Calculated properties

YTi2Nb [P4/mmm] by r2SCAN => unit cell volume 84.56 Å³, number of formula units Z 1
body-centered tetragonal ZnO by LDA => unit cell volume (8 atoms) 95.06 Å³, volume per atom 11.88 Å³
Fe13Zn3 [Amm2] by r2SCAN => cell volume 386.2 Å³, number of atoms in the cell 32
W2S [P4/nmm] by rev-vdW-DF2 => unit-cell volume (6 atoms) 98.47 Å³
Li8Pb3 [R-3m] by r2SCAN+rVV10 => volume of the conventional unit cell (hexagonal axes) 615.1 Å³, number of atoms in the cell 33
TlSiTe2 [P2_1/c] by r2SCAN => unit cell volume (16 atoms) 592.3 Å³
Zr5Al2Si [Cmcm] by r2SCAN => conventional cell volume (Z = 4) 653.8 Å³, volume per atom 20.43 Å³
Mo2S2SeTe [Cm] by HSE06+D3(BJ) => unit cell volume 222.4 Å³, number of formula units Z 2, volume per atom 18.53 Å³
Li2Cr2O7 [C2/c] by r2SCAN => cell volume (Z = 4) 568.5 Å³
MgO by PBE+D3(BJ) => volume of the unit cell (Z = 4) 74.44 Å³, volume per atom 9.305 Å³
HgTaS2 [P63/mmc] by rev-vdW-DF2 => volume of the conventional unit cell (8 atoms) 174.5 Å³, volume per atom 21.81 Å³
LiNiAl2 [P6_3/mmc] by r2SCAN => volume of the unit cell (Z = 2) 110.0 Å³
NaCuMnTeSe [P3m1] by PET-OMat-S (machine-learned potential) => unit cell volume 354.4 Å³, number of atoms in the cell 15
Zr4CoCu [Cmmm] by LDA => unit cell volume 209.7 Å³, number of formula units Z 2
TbMnWO6 [P1] by r2SCAN+U => unit cell volume (Z = 2) 222.7 Å³
K2Ca2AsP [P4mm] by MACE-MPA-0 (machine-learned potential) => cell volume 191.4 Å³, number of atoms in the cell 6
GeBiSbS4 [I-4m2] by RPBE => cell volume (Z = 2) 359.0 Å³
La2Au4Zn3Cd [C222] by r2SCAN => unit cell volume 430.0 Å³, number of formula units Z 2
Ba2NiSeO6 [Fm-3m] by r2SCAN (remark: not the ground state) => unit cell volume (Z = 4) 501.7 Å³, volume per atom 12.54 Å³
Hg2SnSiAs4 [I-4] by r2SCAN => unit cell volume 420.0 Å³, number of formula units Z 2
Hf5ZrCoIn2 [Amm2] by PBEsol => cell volume V 364.0 Å³, number of formula units Z 2
NaY2NS2 [P-3m1] by r2SCAN => volume of the conventional unit cell 116.3 Å³, number of atoms in the cell 6
MnFe2Ni3 [P4/mmm] by PBE => unit-cell volume (6 atoms) 68.19 Å³
Pt4Cu3 [I4/mmm] by optPBE-vdW => unit-cell volume (14 atoms) 200.5 Å³, volume per atom 14.32 Å³
Ag2HgGeSe4 [Pmn2_1] by SevenNet-0 (machine-learned potential) => unit cell volume 442.5 Å³, number of formula units Z 2
Ge5STe4 [Cm] by PET-OMat-S (machine-learned potential) => cell volume (20 atoms) 541.0 Å³
Co2Ni5Al [I4/mmm] by r2SCAN => cell volume (Z = 2) 172.8 Å³
Ba2Ca2Bi2O [I4/mmm] by r2SCAN+rVV10 => unit cell volume 433.9 Å³, number of formula units Z 2
Li9Zn2P2F7 [Cmcm] by r2SCAN => conventional cell volume 1706 Å³, number of atoms in the cell 160, volume per atom 10.66 Å³
half-Heusler LuNiSb [F-43m] by PBE+U => volume of the conventional unit cell 247.0 Å³, number of atoms in the cell 12
C10H22O4 [P2_1/c] by r2SCAN+rVV10 => unit cell volume (72 atoms) 529.9 Å³
MgRuSn2 [Cmcm] by r2SCAN+rVV10 => unit-cell volume (Z = 4) 313.4 Å³, volume per atom 19.59 Å³